Calculated properties

Calculations on NaBaBO₃ (C2/m) with SevenNet-l3i5 (machine-learned potential) yield a unit cell volume (Z = 4) of 338.1 Å³.
Calculations on TiRuRhAl (P4mm) with r²SCAN yield a unit cell volume (4 atoms) of 55.64 Å³.